DFT results

compound, symmetry, theory, result
CaMg2MnSe4, I4/mmm, r²SCAN, me* in the ab plane 0.34 mₑ; electron effective mass along the c axis 0.26 mₑ
orthorhombic ordered ZrI0.5Cl2.5, Amm2, r2SCAN+rVV10, electron effective mass along the c axis 1.2 mₑ; electron effective mass along b 3.1 mₑ; electron mass parallel to the a-axis 10 mₑ
tetragonal Fr2AmO4, I4/mmm, r²SCAN, me* in the ab plane 2.8 mₑ
triclinic Sm2Zn(SO4)2(TeO3)2, P-1, r²SCAN, conduction-band effective mass at 5° from [11−1] 1.3 mₑ; conduction-band effective mass at 24° from [1−11] 4.7 mₑ; conduction-band effective mass at 3° from [1−1−1] 14 mₑ
K3NaMo2O8, C2/c, r²SCAN, electron mass parallel to the a-axis 3.2 mₑ; electron effective mass along b 4.2 mₑ
trigonal AcSnRuO6, P-31c, r²SCAN, me* in the ab plane 2.6 mₑ; electron effective mass along the c axis 23 mₑ
rhombohedral DyZnPO, R-3m, r²SCAN, me* in the ab plane 0.68 mₑ; electron effective mass along the c axis 0.91 mₑ
rhombohedral Ba2AmTaO6, R-3, r²SCAN, me* in the ab plane 4.3 mₑ; electron effective mass along the c axis 4.9 mₑ